First-principles data

CaFe3(CO3)4 (R3) by r²SCAN+U -> cell volume V (hexagonal axes, 60 atoms) 636.6 Å³